Task: estimate the r2SCAN+rVV10 result for AgGaI4 (No. 82).
Answer: net magnetic moment 0.00 μB/formula unit

Task: estimate the r2SCAN+rVV10 result for SiSe (Cmc21).
Answer: net moment per formula unit 0.00 μB